DFT results

MnSO3 (space group R-3) | HSE06 | high-frequency relative permittivity: 3.08 | refr. index: 1.76 | birefringence: 0.007 | reflectance in the transparent region below the gap: 0.075 | electronic contribution to the polarizability: 6.33 Å³ per formula unit
N (space group C2221) | HSE06+D3 | wavenumber of the lowest-lying optical phonon at the Brillouin zone centre (negative if imaginary): 46.30 1/cm